First-principles data

Calculations on Ag3BiMg2O6 (R-3c) with Kwant, on bands from HSE06 with spin-orbit coupling yield a peak tunnelling current density under forward bias of -2.7 log₁₀ of A/cm², a tunnelling resistance at zero bias of 0.7 log₁₀ of Ω cm² and a tunneling current density at 0.3 V reverse bias of 0.7 log₁₀ of A/cm².